Simulation summary

Sr₆GaN₅ [P6₃/mcm] / HSE06 / calculated electronic band gap: 1.2 eV
LaMgTe2 [Amm2] / HSE06 / calculated electronic band gap: 0.0 eV
Cs4Na2Li2TeSe3 [Fmm2] / B3LYP / lowest optical-branch frequency at the BZ center (negative for an imaginary mode): -37.31 1/cm
Mg2WO5 [Cmcm], electrons / HSE06+SOC / S at carrier concentration 1e+18 cm⁻³ and T = 900 K: -704 μV K⁻¹ / S at carrier concentration 1e+19 cm⁻³ and T = 900 K: -506 μV K⁻¹ / S at carrier concentration 1e+20 cm⁻³ and T = 900 K: -311 μV K⁻¹ / S at carrier concentration 1e+21 cm⁻³ and T = 900 K: -140 μV K⁻¹
silver bismuth tungstate [C2/m], Agᵢ×, 24-atom supercell, referenced to the pure elements / HSE06 (remark: doubtful: it includes the strain energy of another functional's geometry) / defect formation energy: 3.1 eV
In3Al13S21 [Cm] / r²SCAN shifted to the HSE06 gap / static index of refraction (electronic only): 2.22 / high-frequency dielectric constant: 4.93 / n(589 nm): 2.31 / long-wavelength Δn: 0.013 / birefringence value (Δn) at λ = 589 nm: 0.015 / Abbe number (νd): 18
MgPt₂ [Pnma] / LDA / DOS near EF (about ±0.4 eV): 0.449 states/eV per atom
LiUO₂(AsO₄)·4H₂O [P4/n] / r²SCAN+rVV10 and r²SCAN / position of the strongest infrared absorption band: 3423 1/cm / integrated IR intensity (strongest peak): 4230 km/mol / total integrated IR intensity: 16984 km/mol / ωLO,max: 3522 1/cm
HfPd₂Pt [I4/mmm] / r2SCAN / Fermi-level density of states: 0.33 per eV per atom
Pnnm PtO2(010) on R-3m Bi2GeTe4(0001) / r²SCAN+rVV10 with HSE06 band edges / valence band discontinuity ΔEv (positive if higher in PtO₂): -1.33 eV / conduction band discontinuity ΔEc (positive if higher in PtO₂): 0.436 eV
yttrium fluoroselenide [Cmcm] / r2SCAN / density: 4.72 g/cm3 / E_compound − E_competing phases: 12 meV/atom / cohesive energy: 5.71 eV per atom
BaSrCu₄V₄O₁₆ [I-42d] / r2SCAN / shortest V–O bond length: 1.68 Å / shortest Cu–O bond length: 1.91 Å / shortest Sr–O bond length: 2.62 Å / shortest Ba–O bond length: 2.78 Å
Hf4Ga2CN [P-3m1] / r2SCAN / plasma frequency ωp: 3.94 eV / root-mean-square Fermi velocity: 5.17 ×10⁵ m/s / ρ0λ product: 18.1 ×10⁻¹⁶ Ω m² / smallest intraband plasma frequency: 3.35 eV / maximum plasma energy ħω_p: 4.20 eV / ρ × λ (best axis): 16.8 ×10⁻¹⁶ Ω m²
KAg₃Br₆ [Cmmm] / r²SCAN+rVV10 / CIELAB lightness L*: 44 / a* coordinate in CIELAB color space: 7 / colour coordinate b*: 18 / C*ab: 20
M-type lutetium tantalate [C2/c], at T = 300 K / r2SCAN / median free path ℓ of the phonons that carry heat: 22 nm / median velocity of the phonons responsible for heat conduction: 2.6 km s⁻¹ / median relaxation time of heat-carrying phonons: 8.0 ps
ZrSnSe₄ [Pmn2₁] / r²SCAN+rVV10 / V/N: 26 Å^3/atom